Crystal; Space group; Case; Method; Remark; Result
monoclinic CoHfLa2O6; P21/c, #14; -; r²SCAN+U; -; average spin moment ms per Co site including the moments it induces 3 Bohr magnetons
Au3Ag2; C2/m; at 2 GPa; WC; -; cell volume per atom 17.0 A^3/atom
Ru2Si deposited on GaN(000-1); -; -; r²SCAN with HSE06 band edges; this method failed its lab check; "electron barrier height 0.72 eV; hole barrier height 2.43 eV"
triclinic Cl4Np2O5; P-1, #2; -; HSE06; -; computed Eg 2.22 eV
trigonal IKO6Pt(11-20); P312, #149; slab thickness = 10.4 Å; MS-PBEl; -; valence band maximum below the vacuum level 6.21 eV
spinel Ga2O4Zn; -; electron carriers; r²SCAN with spin–orbit coupling; -; "thermopower at 300 K for a doping level of 1e+18 cm⁻³ -324 uV/K; thermopower at 300 K for a doping level of 1e+19 cm⁻³ -144 uV/K; thermopower at 300 K for a doping level of 1e+20 cm⁻³ -39 uV/K"
rhombohedral HgP2; R3m, #160; -; r²SCAN+rVV10 and r²SCAN; -; "band center of the strongest IR absorption 25 cm-1; integrated intensity of the strongest infrared absorption band 2.24 km/mol; total infrared intensity 5.30 km/mol; wavenumber of the highest-lying longitudinal polar phonon 539 cm-1"
tetragonal GeHgSb2(101); I-42d, #122; -; r²SCAN+rVV10; -; E_vac − EF 4.48 eV
Ca3HfNb3N8; R-3m; -; r2SCAN; -; "perceptual lightness L* 63; a* coordinate in CIELAB color space -5; b* -7; chroma C* 8"
orthorhombic AlNbO6Sn2; Pmm2, #25; at the lattice parameters of Pb2AlNbO6; HSE12; -; computed direct gap Eg,dir 2.636 eV
rhombohedral B6BaIr12; R-3m, #166; -; r2SCAN; -; bulk modulus B 275 GPa
cubic Cl6Cs2S; Fm-3m, #225; -; r²SCAN+rVV10 shifted to the HSE06 gap; -; "direct absorption onset at α = 10 μm⁻¹ 3.20 eV; linear absorption coefficient (direct transitions, 589 nm) 0.00 per μm; maximum theoretical PV efficiency for a 0.5-micrometer-thick absorber (direct absorption only) 2.9 %"